First-principles data

## SrIn4 (I4/mmm)
r²SCAN results
formation energy: -0.41 eV/atom

## YHf5Zr10O29Cl (P1)
r²SCAN results
theoretical least direct gap: 1.24 eV

## VMnCAs (P-3m1)
r²SCAN results
formation energy: -0.33 eV/atom

## K3AsSe4 (Pnma)
r²SCAN+rVV10 shifted to the HSE06 gap results
refractive index at long wavelengths: 2.19
electronic permittivity: 4.82
refractive index at 589 nm: 2.44
birefringence at long wavelengths: 0.127
birefringence at 589 nm: 0.259
onset of direct absorption at 1 per μm: 2.43 eV

## BaPt6B4 (P-3m1)
r²SCAN results
formation energy: -0.50 eV/atom

## NaAu3TiSe4 (P-43m)
r²SCAN+rVV10 results
energy above hull: 130 meV/atom
cohesive energy: 3.71 eV/atom
density: 7.10 g/cm³
formation energy with spin-orbit coupling: -0.561 eV/atom

## Ti2MoSi2 (P4/mbm)
MN12-L results
density of states within about 0.4 eV of the Fermi level: 0.424 states/eV per atom

## Hf2PdNi3Al2 (P3m1)
MACE-MPA-0 (machine-learned potential) results
volume: 15.1 Å³/atom